V$_2$CrFe$_9$ intermetallic [P4/mmm] / GGA-PBEsol (remark: doubtful: it relaxed to a cell whose proportions differ from the given one's by over 8%; another spin order may be lower) / net moment: 7.13 μB/formula unit
NdCu2Si2 [#139] / r2SCAN meta-GGA (remark: 4f moments left out) / total spin moment: 0.00 μB per formula unit
BaLa$_4$Si$_3$O$_{13}$ [P2$_1$/m] / r2SCAN meta-GGA / magnetic moment: 0.00 μB/formula unit
cobalt chloride (CoCl$_2$) [Fm$\bar{3}$m] / optB88-vdW (remark: not the ground state) / total spin moment: 3.0 μB/formula unit
barium copper selenide (Ba$_2$Cu$_2$Se$_3$) [P$\bar{1}$] / r2SCAN meta-GGA / total spin moment per formula unit: 0.00 μB
clinopyroxene MgGeO$_3$ [C2/c] / r2SCAN meta-GGA / M$_{tot}$ per f.u.: 0.00 μB
cesium nickel cobalt oxide (Cs$_3$NiCoO$_5$) [P1] / r²SCAN+U / net moment: 1.0 μB/formula unit
rubidium palladium sulfide (Rb$_2$Pd$_3$S$_4$) [Fmmm] / r²SCAN+rVV10 / M$_{tot}$ per f.u.: 0.00 μB